{"compound": "CaCuTeF", "space_group": "P4/nmm", "method": "r2SCAN meta-GGA", "mass density [g/cc]": 5.52, "decomposition energy ΔE_d (compound minus competing phases) [meV/atom]": 43, "cohesive energy (E_coh) [eV atom⁻¹]": 4.33}
{"compound": "potassium azide", "space_group": "P2/m", "method": "r2SCAN meta-GGA", "mass density [g/cc]": 1.98, "cohesive energy (E_coh) [eV atom⁻¹]": 3.97, "measured": "KN3 (I4/mcm): density 2.038 g/cm³"}
{"compound": "hafnium titanium boride HfTiB2", "space_group": "P4/mmm", "method": "DFT (PBEsol)", "remark": "without LO-TO splitting", "highest optical phonon frequency at Γ [cm^-1]": 633}
{"compound": "intermetallic Li2Mn5Ga5", "space_group": "P-3m1", "method": "r2SCAN meta-GGA", "shear modulus of elasticity [GPa]": 36, "elastic modulus [GPa]": 92}